{"compound": "NiRhCu2", "space_group": "P4mm, No. 99", "method": "DFT-r2SCAN", "convex hull distance ΔE_hull [meV per atom]": 40, "cohesive energy [eV atom⁻¹]": 4.43, "electronic density of states at the Fermi level N(EF) [per eV per atom]": 0.59, "γ_band [mJ/(mol K²)]": 5.52, "calculated density [g/cm^3]": 10.04}
{"compound": "ScCu5Au6", "space_group": "Cmmm, No. 65", "method": "DFT-r2SCAN", "convex hull distance ΔE_hull [meV per atom]": 74, "cohesive energy [eV atom⁻¹]": 3.86, "electronic density of states at the Fermi level N(EF) [per eV per atom]": 0.38, "γ_band [mJ/(mol K²)]": 10.7, "calculated density [g/cm^3]": 14, "DFT+SOC formation energy [eV atom⁻¹]": -0.209}
{"compound": "Mo2Zn", "space_group": "P-3m1, No. 164", "method": "DFT-r2SCAN", "convex hull distance ΔE_hull [meV per atom]": 96, "cohesive energy [eV atom⁻¹]": 4.18, "electronic density of states at the Fermi level N(EF) [per eV per atom]": 0.32, "γ_band [mJ/(mol K²)]": 2.28, "calculated density [g/cm^3]": 9.43}
{"compound": "Sr2BiS4", "space_group": "Pbam", "method": "r2SCAN+rVV10", "convex hull distance ΔE_hull [meV per atom]": 104, "cohesive energy [eV atom⁻¹]": 4.18, "electronic density of states at the Fermi level N(EF) [per eV per atom]": 0.53, "γ_band [mJ/(mol K²)]": 8.82, "calculated density [g/cm^3]": 4.62, "DFT+SOC formation energy [eV atom⁻¹]": -1.451}
{"compound": "Co2NbIn", "space_group": "P4/mmm, No. 123", "method": "DFT-r2SCAN", "convex hull distance ΔE_hull [meV per atom]": 59, "cohesive energy [eV atom⁻¹]": 4.65, "electronic density of states at the Fermi level N(EF) [per eV per atom]": 0.47, "γ_band [mJ/(mol K²)]": 4.40, "calculated density [g/cm^3]": 9.00}
{"compound": "Ba3Mg", "space_group": "Cmcm, No. 63", "method": "DFT-r2SCAN", "convex hull distance ΔE_hull [meV per atom]": 56, "cohesive energy [eV atom⁻¹]": 1.94, "electronic density of states at the Fermi level N(EF) [per eV per atom]": 0.84, "γ_band [mJ/(mol K²)]": 7.92, "calculated density [g/cm^3]": 3.44}
{"compound": "Co2Ni5Pd", "space_group": "Pbam, No. 55", "method": "DFT-r2SCAN", "convex hull distance ΔE_hull [meV per atom]": 57, "cohesive energy [eV atom⁻¹]": 4.56, "electronic density of states at the Fermi level N(EF) [per eV per atom]": 1.27, "γ_band [mJ/(mol K²)]": 24.00, "calculated density [g/cm^3]": 9.52}
{"compound": "KTlAsSe3", "space_group": "Pmmn, No. 59", "method": "r2SCAN+rVV10", "convex hull distance ΔE_hull [meV per atom]": 38, "cohesive energy [eV atom⁻¹]": 2.97, "electronic density of states at the Fermi level N(EF) [per eV per atom]": 0.08, "γ_band [mJ/(mol K²)]": 1.08, "calculated density [g/cm^3]": 5.03, "DFT+SOC formation energy [eV atom⁻¹]": -0.542}
{"compound": "Ce6Pd12In5", "space_group": "P63/mcm", "method": "DFT-r2SCAN", "convex hull distance ΔE_hull [meV per atom]": 13, "cohesive energy [eV atom⁻¹]": 4.50, "electronic density of states at the Fermi level N(EF) [per eV per atom]": 0.78, "γ_band [mJ/(mol K²)]": 42.1, "calculated density [g/cm^3]": 9.32}
{"compound": "LaYCu2", "space_group": "Amm2, No. 38", "method": "DFT-r2SCAN", "convex hull distance ΔE_hull [meV per atom]": 32, "cohesive energy [eV atom⁻¹]": 4.13, "electronic density of states at the Fermi level N(EF) [per eV per atom]": 0.77, "γ_band [mJ/(mol K²)]": 7.28, "calculated density [g/cm^3]": 6.33}
{"compound": "FrYbCuS3", "space_group": "Cmcm, No. 63", "method": "r2SCAN+rVV10", "convex hull distance ΔE_hull [meV per atom]": 18, "electronic density of states at the Fermi level N(EF) [per eV per atom]": 0.50, "γ_band [mJ/(mol K²)]": 7.08, "calculated density [g/cm^3]": 5.92, "DFT+SOC formation energy [eV atom⁻¹]": -1.377}
{"compound": "Hf6MnRu5", "space_group": "Immm", "method": "DFT-r2SCAN", "convex hull distance ΔE_hull [meV per atom]": 19, "cohesive energy [eV atom⁻¹]": 6.80, "electronic density of states at the Fermi level N(EF) [per eV per atom]": 0.20, "γ_band [mJ/(mol K²)]": 5.8, "calculated density [g/cm^3]": 13.57, "DFT+SOC formation energy [eV atom⁻¹]": -0.735}
{"compound": "LaNiSb2", "space_group": "I4/mmm, No. 139", "method": "DFT-r2SCAN", "convex hull distance ΔE_hull [meV per atom]": 54, "cohesive energy [eV atom⁻¹]": 4.26, "electronic density of states at the Fermi level N(EF) [per eV per atom]": 0.66, "γ_band [mJ/(mol K²)]": 6.24, "calculated density [g/cm^3]": 7.43, "DFT+SOC formation energy [eV atom⁻¹]": -0.841}
{"compound": "AgCu8Se6", "space_group": "R-3, No. 148", "method": "DFT-r2SCAN", "convex hull distance ΔE_hull [meV per atom]": 62, "cohesive energy [eV atom⁻¹]": 3.40, "electronic density of states at the Fermi level N(EF) [per eV per atom]": 0.64, "γ_band [mJ/(mol K²)]": 22.5, "calculated density [g/cm^3]": 6.51}
{"compound": "CaLa2Sn", "space_group": "P4/mmm", "method": "DFT-r2SCAN", "convex hull distance ΔE_hull [meV per atom]": 82, "cohesive energy [eV atom⁻¹]": 3.79, "electronic density of states at the Fermi level N(EF) [per eV per atom]": 1.01, "γ_band [mJ/(mol K²)]": 9.52, "calculated density [g/cm^3]": 5.64, "DFT+SOC formation energy [eV atom⁻¹]": -0.492}
{"compound": "Rb3LiCd2F9", "space_group": "P-3m1, No. 164", "method": "DFT-r2SCAN", "convex hull distance ΔE_hull [meV per atom]": 9, "cohesive energy [eV atom⁻¹]": 3.55, "electronic density of states at the Fermi level N(EF) [per eV per atom]": 0.19, "γ_band [mJ/(mol K²)]": 6.8, "calculated density [g/cm^3]": 4.70}
{"compound": "LaMgNiGe2", "space_group": "P4/nmm", "method": "DFT-r2SCAN", "convex hull distance ΔE_hull [meV per atom]": 0.0, "cohesive energy [eV atom⁻¹]": 4.33, "electronic density of states at the Fermi level N(EF) [per eV per atom]": 0.34, "γ_band [mJ/(mol K²)]": 4.00, "calculated density [g/cm^3]": 6.22}
{"compound": "Y3Pd20Ge6", "space_group": "Fm-3m, No. 225", "method": "DFT-r2SCAN", "convex hull distance ΔE_hull [meV per atom]": 11, "cohesive energy [eV atom⁻¹]": 4.74, "electronic density of states at the Fermi level N(EF) [per eV per atom]": 0.38, "γ_band [mJ/(mol K²)]": 26.1, "calculated density [g/cm^3]": 9.86}
{"compound": "ZrRhIn", "space_group": "Pnma, No. 62", "method": "DFT-r2SCAN", "convex hull distance ΔE_hull [meV per atom]": 50, "cohesive energy [eV atom⁻¹]": 5.21, "electronic density of states at the Fermi level N(EF) [per eV per atom]": 0.49, "γ_band [mJ/(mol K²)]": 3.42, "calculated density [g/cm^3]": 8.83}
{"compound": "Ca2NiRh4As3", "space_group": "P-4m2, No. 115", "method": "DFT-r2SCAN", "convex hull distance ΔE_hull [meV per atom]": 43, "cohesive energy [eV atom⁻¹]": 4.68, "electronic density of states at the Fermi level N(EF) [per eV per atom]": 0.51, "γ_band [mJ/(mol K²)]": 12.0, "calculated density [g/cm^3]": 7.46}
{"compound": "SrPtRuO6", "space_group": "P312, No. 149", "method": "DFT-r2SCAN", "convex hull distance ΔE_hull [meV per atom]": 34, "cohesive energy [eV atom⁻¹]": 4.82, "electronic density of states at the Fermi level N(EF) [per eV per atom]": 0.46, "γ_band [mJ/(mol K²)]": 9.72, "calculated density [g/cm^3]": 6.36, "DFT+SOC formation energy [eV atom⁻¹]": -1.415}
{"compound": "Ba6GaGe2", "space_group": "Immm, No. 71", "method": "DFT-r2SCAN", "convex hull distance ΔE_hull [meV per atom]": 86, "cohesive energy [eV atom⁻¹]": 2.99, "electronic density of states at the Fermi level N(EF) [per eV per atom]": 0.72, "γ_band [mJ/(mol K²)]": 15.30, "calculated density [g/cm^3]": 4.55}
{"compound": "VFe9Al2", "space_group": "P4/mmm, No. 123", "method": "DFT-r2SCAN", "convex hull distance ΔE_hull [meV per atom]": 60, "cohesive energy [eV atom⁻¹]": 4.59, "electronic density of states at the Fermi level N(EF) [per eV per atom]": 0.42, "γ_band [mJ/(mol K²)]": 11.9, "calculated density [g/cm^3]": 6.97}
{"compound": "KV5Te8", "space_group": "C2/m", "method": "r2SCAN+rVV10", "convex hull distance ΔE_hull [meV per atom]": 9, "cohesive energy [eV atom⁻¹]": 3.90, "electronic density of states at the Fermi level N(EF) [per eV per atom]": 0.38, "γ_band [mJ/(mol K²)]": 12.5, "calculated density [g/cm^3]": 5.91, "DFT+SOC formation energy [eV atom⁻¹]": -0.637}
{"compound": "CsLaCu2P2", "space_group": "P-3m1, No. 164", "method": "DFT-r2SCAN", "convex hull distance ΔE_hull [meV per atom]": 0.0, "cohesive energy [eV atom⁻¹]": 4.02, "electronic density of states at the Fermi level N(EF) [per eV per atom]": 0.12, "γ_band [mJ/(mol K²)]": 1.68, "calculated density [g/cm^3]": 5.44}
{"compound": "LiYPd2Ge2", "space_group": "P-3m1, No. 164", "method": "DFT-r2SCAN", "convex hull distance ΔE_hull [meV per atom]": 12, "cohesive energy [eV atom⁻¹]": 4.40, "electronic density of states at the Fermi level N(EF) [per eV per atom]": 0.44, "γ_band [mJ/(mol K²)]": 6.24, "calculated density [g/cm^3]": 7.26}
{"compound": "HfNiCuSi2", "space_group": "I-4m2, No. 119", "method": "DFT-r2SCAN", "convex hull distance ΔE_hull [meV per atom]": 0.0, "cohesive energy [eV atom⁻¹]": 5.46, "electronic density of states at the Fermi level N(EF) [per eV per atom]": 0.24, "γ_band [mJ/(mol K²)]": 2.85, "calculated density [g/cm^3]": 8.69, "DFT+SOC formation energy [eV atom⁻¹]": -0.610}
{"compound": "Mg2Pd2Zn3", "space_group": "C2/m", "method": "DFT-r2SCAN", "convex hull distance ΔE_hull [meV per atom]": 63, "cohesive energy [eV atom⁻¹]": 2.73, "electronic density of states at the Fermi level N(EF) [per eV per atom]": 0.25, "γ_band [mJ/(mol K²)]": 4.06, "calculated density [g/cm^3]": 7.15}
{"compound": "Pd9Ga2Bi", "space_group": "P4/mmm", "method": "DFT-r2SCAN", "convex hull distance ΔE_hull [meV per atom]": 32, "cohesive energy [eV atom⁻¹]": 4.13, "electronic density of states at the Fermi level N(EF) [per eV per atom]": 0.68, "γ_band [mJ/(mol K²)]": 19.2, "calculated density [g/cm^3]": 11.67, "DFT+SOC formation energy [eV atom⁻¹]": -0.370}
{"compound": "Sc2NiPd", "space_group": "P4/mmm, No. 123", "method": "DFT-r2SCAN", "convex hull distance ΔE_hull [meV per atom]": 20, "cohesive energy [eV atom⁻¹]": 4.87, "electronic density of states at the Fermi level N(EF) [per eV per atom]": 0.63, "γ_band [mJ/(mol K²)]": 5.92, "calculated density [g/cm^3]": 6.30}
{"compound": "Ac2Ni2In", "space_group": "Cmmm, No. 65", "method": "DFT-r2SCAN", "convex hull distance ΔE_hull [meV per atom]": 6, "cohesive energy [eV atom⁻¹]": 4.12, "electronic density of states at the Fermi level N(EF) [per eV per atom]": 0.66, "γ_band [mJ/(mol K²)]": 7.75, "calculated density [g/cm^3]": 8.90, "DFT+SOC formation energy [eV atom⁻¹]": -0.379}
{"compound": "CuSc6Se3S2", "space_group": "C2/m, No. 12", "method": "DFT-r2SCAN", "convex hull distance ΔE_hull [meV per atom]": 33, "cohesive energy [eV atom⁻¹]": 5.13, "electronic density of states at the Fermi level N(EF) [per eV per atom]": 0.33, "γ_band [mJ/(mol K²)]": 9.2, "calculated density [g/cm^3]": 4.55}